Computed values

r2SCAN run on CoAu3Sn6 (P21/c) finished: Co spin moment magnitude (with SOC) = 0.81 μ_B
r2SCAN run on Ba3Cu2 (P-3m1) finished: imaginary part of the interband dielectric function at 3 eV = 9.3, imaginary part of the interband dielectric function at 5 eV = 3.0
r2SCAN run on BaSrLuBiO6 (Pc) finished: Vzz at the Bi nucleus = 2.10 ×10²¹ V/m², Bi quadrupolar asymmetry parameter ηQ = 0.65, magnitude of the Bi quadrupole coupling constant = 21.4 MHz, maximum bismuth nuclear quadrupole resonance (NQR) frequency = 3.45 MHz
r2SCAN run on KErW2O8 (C2/c) finished: K 3p orbital occupancy per atom = 6.0, K 3p-band center vs. VBM (occupied states) = -10.89 eV, Er 5d orbital occupancy per atom = 1.1, Er 5d-band center vs. VBM (occupied states) = -2.69 eV, W 5d orbital occupancy per atom = 3.1, W 5d-band center vs. VBM (occupied states) = -3.79 eV
r2SCAN+U run on CrInMgO4 (P4122, #91) finished: calculated direct gap Eg^dir = 2.95 eV
r2SCAN+U and HSE06 run on Mo2Ca3O7 (Cc, #9) finished: static εr = 17
r2SCAN+rVV10 run on C22H24CuN14O6 (P-1) finished: width of the fully spin-polarized energy window below the VBM = 0.41 eV, width of the fully spin-polarized energy window above the CBM = 0.95 eV
r2SCAN run on Na2SiO3 (sodium metasilicate) (Cmc21, #36) finished: elastic stiffness constant C44 = 57.7 GPa, elastic stiffness constant C55 = 39.7 GPa, elastic stiffness constant C66 = 20.3 GPa